SnMoW2 in P4/nmm, No. 129 | r2SCAN meta-GGA | magnetic moment per formula unit 0.00 μB
Ti3MoMn4 in Fmmm | DFT (PBEsol) (remark: another spin order may be lower) | magnetic moment per formula unit 0.86 μB